DFT results

[PBEsol+DMFT] MgTi3Fe8 (space group R3m): Sommerfeld constant = 111.36 mJ/(mol K²)
[PBEsol+DMFT] Sc2NiAl4Ge2 (0 0 1) (space group No. 139), 9.3 Å thin film: Sommerfeld constant = 12.627 mJ/(mol K²)
[PBEsol+DMFT] CaNi4GeP2 (space group No. 123): Sommerfeld constant = 11.848 mJ/(mol K²)
[PBEsol+DMFT] PdAsO4 (space group I41md): Sommerfeld constant = 12.576 mJ/(mol K²)
[PBEsol+DMFT] Fe4ZnGa3 (space group No. 166), -2.4% [1-100] uniaxial strain: Sommerfeld constant = 76.832 mJ/(mol K²)
[PBEsol+DMFT] Ru5Pt4 (space group No. 139), +3% [110] uniaxial strain: Sommerfeld constant = 22.329 mJ/(mol K²)
[PBEsol+DMFT] Ir4Ni3Ga (space group No. 139): Sommerfeld constant = 22.792 mJ/(mol K²)
[PBEsol+DMFT] Co2HfSi2 (space group No. 139): Sommerfeld constant = 7.370 mJ/(mol K²)